We ran r²SCAN on the (10-10) surface plane of Ce3BeCrS7 (P63, #173) (outermost layer a half-occupied layer of Cr, subsurface S, S and S, from the bulk band edges) and found that its surface ionization energy is 4.01 eV.

We ran MACE-MPA-0 (machine-learned potential) on CdCu2O3 (Pmmn, #59) and found that its volume is 12.7 Å³/atom.

We ran r²SCAN+U on NaFeAs2O7 (C2) and found that its electron density of states mass is 28 m_e, its effective density of conduction states at 300 K is 3.7e+21 per cm³, its distance to the next conduction band of its spin is 0.06 eV, its hole mass is 10 m_e, its hole density of states mass is 10 m_e and its effective density of valence states at 300 K is 8.4e+20 per cm³.

When a Ca_Y center in orthorhombic perovskite LaYO3 (site fraction 1/8) is calculated with DD-PBE0, the net spin moment of the cell is 1 μB.